Computed values

compound; symmetry; functional; result
CrAm2SbO7; Imma, #74; r2SCAN+U shifted to the HSE06 gap; "static refractive index n(0) 2.17; high-frequency dielectric constant ε∞ 4.71; index of refraction n for 589 nm light 2.30; optical anisotropy Δn in the long-wavelength limit 0.066; birefringence (λ = 589 nm) 0.097; direct optical absorption onset E_onset at 1 μm⁻¹ 2.56 eV"
BeMnGa4Se8; P-4; r2SCAN shifted to the HSE06 gap; "static refractive index n(0) 2.54; high-frequency dielectric constant ε∞ 6.47; index of refraction n for 589 nm light 2.73; optical anisotropy Δn in the long-wavelength limit 0.001; birefringence (λ = 589 nm) 0.003; direct optical absorption onset E_onset at 1 μm⁻¹ 2.73 eV"
thallium(III) chloride; C2/m, #12; r2SCAN+rVV10 shifted to the HSE06 gap; "static refractive index n(0) 1.99; high-frequency dielectric constant ε∞ 3.95; index of refraction n for 589 nm light 2.07; optical anisotropy Δn in the long-wavelength limit 0.020; birefringence (λ = 589 nm) 0.018; constringence 16"
KCdBr2Cl; P21/m, #11; r2SCAN+rVV10 shifted to the HSE06 gap; "static refractive index n(0) 1.81; high-frequency dielectric constant ε∞ 3.28; index of refraction n for 589 nm light 1.85; optical anisotropy Δn in the long-wavelength limit 0.035; birefringence (λ = 589 nm) 0.039; constringence 29"